Simulation summary

We ran r²SCAN on C3H10NI [P21/m] and found that its r2SCAN band gap before spin-orbit correction is 5.20 eV.

When Rb3NaF4 [I4/mmm, No. 139] is calculated with r²SCAN, the r2SCAN band gap before spin-orbit correction is 6.18 eV.

When C19H16N4O [Cc] is calculated with r²SCAN, the r2SCAN band gap before spin-orbit correction is 2.93 eV.

We ran r²SCAN on Y3ReO8 [P21/c] and found that its r2SCAN band gap before spin-orbit correction is 2.11 eV.

We ran r²SCAN on Fr2TlLaCl6 [Fm-3m, No. 225] and found that its r2SCAN band gap before spin-orbit correction is 4.13 eV.

When Cs4CdZnPb2 [C2/m, No. 12] is calculated with r²SCAN, the r2SCAN band gap before spin-orbit correction is 0.63 eV.

We ran r²SCAN on POCl3 [Pnma, No. 62] and found that its r2SCAN band gap before spin-orbit correction is 5.09 eV.

We ran r²SCAN on ZnSbF5 [P21/c, No. 14] and found that its r2SCAN band gap before spin-orbit correction is 4.29 eV.